Simulation summary

CoZnSi in P21/m, on the lattice of CoAlSi; HSE06; lowest optical phonon frequency at Γ (imaginary shown as negative): 114.6 1/cm
wurtzite GaAs in P6_3mc, No. 186, +6.75% shear strain between [0001] and [11-20]; HISS; lowest optical phonon frequency at Γ (imaginary shown as negative): 65.77 1/cm
Y2CoPd3 in R-3m, No. 166; MACE-MPA-0 (machine-learned potential); lowest optical phonon frequency at Γ (imaginary shown as negative): 51.38 1/cm
Na2AgCl3 in Immm, No. 71, +2% biaxial strain in the (001) plane; PBEsol+D3(BJ); lowest optical phonon frequency at Γ (imaginary shown as negative): 50.66 1/cm